Calculated properties

| Compound | Space group | Functional | Result |
|---|---|---|---|
| monoclinic Al4 Ge1 Mg1 N6 | Cm, No. 8 | DFT-PBEsol | unit cell volume (Z = 2) 261.5 Å³ |
| monoclinic Ag2 O5 Si2 | P2, No. 3 | DFT-PBE | volume of the unit cell 271.1 Å³; number of formula units Z 2; volume per atom 15.06 Å³ |
| Hf5S2Se6Te2 | P3m1 | vdW-DF3-opt1 | unit cell volume 372.0 Å³; number of formula units Z 1 |
| rhombohedral Hf1 I6 Li2 | R-3, No. 148 | PET-OMAD-S+D3(BJ) (machine-learned potential) | conventional cell volume (hexagonal axes) 805.8 Å³; number of formula units Z 3 |
| Fe2PtPdNi2 | P4/mmm | DFT-PBEsol | volume of the unit cell 74.12 Å³; number of formula units Z 1; volume per atom 12.35 Å³ |
| Co2CuAl5 | Pm | BEEF-vdW | conventional cell volume 107.0 Å³; number of atoms in the cell 8; volume per atom 13.37 Å³ |
| ScTi2In4 | I4/mmm | DFT-r2SCAN | unit cell volume (Z = 2) 296.7 Å³ |
| trigonal S3 Se1 Ta1 Ti1 | P3m1, No. 156 | r2SCAN+rVV10 | cell volume V 120.2 Å³; number of atoms in the cell 6 |
| tetragonal Co1 Ru3 Si4 Y2 | P-4m2, No. 115 | DFT-r2SCAN | conventional cell volume (Z = 1) 160.6 Å³ |
| wakefieldite (yttrium orthovanadate) | - | DFT-PBE | conventional cell volume 327.4 Å³; number of atoms in the cell 24 |
| monoclinic Rb2(NO2)(OH)·H2O | Pm, No. 6 | r2SCAN+rVV10 | unit cell volume 143.5 Å³; number of formula units Z 1 |
| monoclinic Cu1 Sc2 Si1 | P21/m, No. 11 | DFT-r2SCAN | volume of the conventional unit cell 144.5 Å³; number of atoms in the cell 8; volume per atom 18.06 Å³ |
| chalcopyrite magnesium silicon phosphide | - | DFT (LDA) | volume of the conventional unit cell 325.0 Å³; number of atoms in the cell 16; volume per atom 20.31 Å³ |
| monoclinic Ca1 Mo1 O6 Sr2 | C2/m, No. 12 | DFT-PBEsol | cell volume V 272.1 Å³; number of formula units Z 2 |
| triclinic P1 Sb3 | P-1, No. 2 | r2SCAN+D3(BJ) | volume of the unit cell 230.2 Å³; number of formula units Z 2 |
| orthorhombic Th1 Tl2 | Imma, No. 74 | DFT-r2SCAN | unit cell volume (12 atoms) 343.2 Å³; volume per atom 28.60 Å³ |
| MgSnSeTe | P3m1 | rVV10 | unit-cell volume 262.2 Å³; number of atoms in the cell 8 |
| tetragonal B2 Nb2 Ta1 | P4/mbm, No. 127 | DFT-r2SCAN | unit cell volume 126.7 Å³; number of formula units Z 2 |
| Cs3K2AuBi2 | C2/m | DFT-r2SCAN | cell volume 693.5 Å³; number of atoms in the cell 16; volume per atom 43.34 Å³ |
| orthorhombic tin monosulfide (SnS) | Cmmm, No. 65 | DFT-PBE | cell volume V (Z = 2) 91.84 Å³; volume per atom 22.96 Å³ |
| ZnSeO3 | Pbca | HSE06+D3 | unit cell volume (Z = 8) 526.8 Å³; volume per atom 13.17 Å³ |
| CaAl2Se2S2 | Cccm | DFT-r2SCAN | volume of the unit cell (Z = 4) 664.7 Å³ |
| tetragonal ordered Ga0.2Al0.8P | I-4m2, No. 119 | PET-OMAD-S+D3(BJ) (machine-learned potential) | conventional cell volume (20 atoms) 397.6 Å³ |
| tetragonal copper manganese arsenide | - | DFT-r2SCAN | volume of the unit cell 90.60 Å³; number of formula units Z 2 |